B3Ca5FO9 (space group #8), -0.75% strain applied along the [010] axis
functional: DD-r2SCANH
calculated minimum direct energy gap: 8.064 eV

Na3SiH7 (space group P4/mbm)
functional: HSE06@PBE
calculated minimum direct energy gap: 3.331 eV

Ca3Ga2O6 (space group #139), pressure: 9 GPa
functional: GW (G0W0 from PBEsol)
calculated minimum direct energy gap: 4.627 eV

CdGeK2Se4 (space group #82)
functional: GW (G0W0 from r2SCAN)
calculated minimum direct energy gap: 3.058 eV
median optical excitation energy: 6.729 eV

xenotime-type LuO4P, +1.5% strain applied along the [001] axis
functional: hybrid DFT (HSE06)
calculated minimum direct energy gap: 7.934 eV
expt.: unstrained LuO4P (I41/amd): band gap 8.3 eV

Ga4As2PSb (space group I-4)
functional: HISS+SOC
calculated minimum direct energy gap: 1.468 eV

6H-SiC (space group P63mc), +1% biaxial strain in the (10-10) plane
functional: hybrid DFT (HSE06)
calculated minimum direct energy gap: 4.123 eV
expt.: unstrained SiC (3C, F-43m): smallest direct gap 6.0 eV (298 K)

AgCl6CsSn (space group #149), applied [11-20]–[1-100] shear of +6.75%
functional: evGW0@r2SCAN
calculated minimum direct energy gap: 4.959 eV

C10H2F4O2S (space group #2), pressure: 2 GPa
functional: HSE06+D3(BJ)
calculated minimum direct energy gap: 4.397 eV

W3CrO12 (space group Cm)
functional: mBJ
calculated minimum direct energy gap: 1.757 eV

Ba2Hf3O9Sr (space group #123)
functional: DFT-PBEsol
calculated minimum direct energy gap: 3.910 eV

In3Al4Sb7 (space group R3m)
functional: HSE12s+SOC
calculated minimum direct energy gap: 0.985 eV